PBE+U gives Zn$_4$OSe$_3$ (R3m, #160) a volume of the conventional unit cell (hexagonal axes, 24 atoms) of 484.6 Å³.
r²SCAN+rVV10 gives NbSeBr$_3$ (P2/c, #13) a cell volume V of 566.0 Å³ and a number of formula units Z of 4.
rigid-ion Morse (force field) predicts that Sr$_2$ZrTiO$_6$ (P4/mmm, #123) has a unit cell volume of 132.1 Å³ and a number of formula units Z of 1.
MACE-MPA-0 (machine-learned potential) gives Zr6CN5 (C2/m) a unit cell volume (Z = 2) of 296.4 Å³.
HSE predicts that TaTiV$_2$N$_4$ (Pmm2, #25) has a conventional cell volume (Z = 1) of 74.15 Å³.
r²SCAN gives BiCuOS (C2221) a unit cell volume of 614.1 Å³ and a number of formula units Z of 8.
r²SCAN+rVV10 predicts that Bi$_2$Mg$_3$O$_6$(OH)$_4$ (Cm, #8) has a unit-cell volume (Z = 2) of 409.3 Å³ and a volume per atom of 10.77 Å³.
r²SCAN+rVV10 predicts that Tl$_4$TaS$_4$I (P6$_3$, #173) has a cell volume of 642.0 Å³, a number of atoms in the cell of 20 and a volume per atom of 32.10 Å³.
PET-OMat-S (machine-learned potential) predicts that LiCuO (I4/mmm, #139) has a volume of the conventional unit cell of 277.7 Å³ and a number of atoms in the cell of 24.
LDA gives rocksalt thulium arsenide (Fm-3m, #225) a unit cell volume (8 atoms) of 175.0 Å³ and a volume per atom of 21.88 Å³.
r²SCAN predicts that Ba$_2$CdSe$_3$ (Pnma, #62) has a unit cell volume (Z = 4) of 760.6 Å³.
r²SCAN predicts that Ti6Ta3Au4C6H (R3m) has a unit cell volume (hexagonal axes, 60 atoms) of 763.8 Å³.
r²SCAN gives LiMgNiH$_6$ (F-43m, #216) a volume of the unit cell of 251.3 Å³ and a number of atoms in the cell of 36.
PW91 gives HfS2 (Fm-3m) a conventional cell volume (Z = 4) of 240.9 Å³.
vdW-DF2 predicts that CsDyZnTe$_3$ (Cmcm, #63) has a volume of the unit cell (Z = 4) of 951.1 Å³ and a volume per atom of 39.63 Å³.
HSE predicts that ScY2AlO6 (C2/m) has a unit-cell volume of 224.7 Å³, a number of formula units Z of 2 and a volume per atom of 11.23 Å³.
SevenNet-l3i5 (machine-learned potential) predicts that inverse perovskite Sc$_3$InN has a unit cell volume (Z = 1) of 89.63 Å³ and a volume per atom of 17.93 Å³.
r²SCAN gives BaCaOsO$_6$ (P3, #143) a unit cell volume (9 atoms) of 118.9 Å³ and a volume per atom of 13.21 Å³.
GGA-PBE predicts that Al4AgPtRu2 (R-3m, No. 166) has a unit cell volume (hexagonal axes) of 343.3 Å³ and a number of formula units Z of 3.
r²SCAN+SOC predicts that ZrRhPtPd (Pmmm, #47) has a volume of the conventional unit cell (Z = 1) of 63.00 Å³.
GGA-PBEsol gives CdCo2Nd (Pmma, No. 51) a volume of the conventional unit cell of 143.0 Å³ and a number of atoms in the cell of 8.
r²SCAN gives Zr2AlN (R-3m) a unit cell volume (hexagonal axes) of 197.0 Å³, a number of formula units Z of 3 and a volume per atom of 16.41 Å³.
r²SCAN predicts that Ba$_3$Cd$_2$Sc$_2$P$_2$O$_5$ (I4/mmm, #139) has a unit-cell volume of 511.8 Å³ and a number of atoms in the cell of 28.
PET-OMAD-S (machine-learned potential) gives Ba$_2$InBi (Amm2, #38) a unit-cell volume of 317.1 Å³ and a number of formula units Z of 2.
r²SCAN gives Sr$_5$NiPd$_2$Zn$_2$ (Cmc2$_1$, #36) a volume of the unit cell of 1147 Å³, a number of atoms in the cell of 40 and a volume per atom of 28.67 Å³.
optB86b-vdW gives Hf$_3$SnO$_8$ (I-42m, #121) a volume of the unit cell of 268.1 Å³ and a number of atoms in the cell of 24.
MACE-MPA-0 (machine-learned potential) predicts that Ti$_6$MoCo$_5$ (Cmmm, #65) has a cell volume (Z = 2) of 327.0 Å³.
r²SCAN gives VRu8 (I4/mmm) a volume of the unit cell (18 atoms) of 243.7 Å³.
SCAN+rVV10 predicts that Sn$_2$Pb$_7$Si (Cm, #8) has a unit cell volume of 731.9 Å³, a number of formula units Z of 2 and a volume per atom of 36.59 Å³.
GGA-PBE predicts that ordered Sn$_{0.75}$Si$_{0.25}$O$_2$ (R-3, #148) has a conventional cell volume (hexagonal axes) of 383.3 Å³, a number of atoms in the cell of 36 and a volume per atom of 10.65 Å³.
r²SCAN+U gives KCuO (I4/mmm, #139) a unit cell volume of 469.0 Å³, a number of atoms in the cell of 24 and a volume per atom of 19.54 Å³.
r²SCAN+U gives YTiO$_3$ (R-3, #148) a unit cell volume (hexagonal axes) of 377.1 Å³ and a number of atoms in the cell of 30.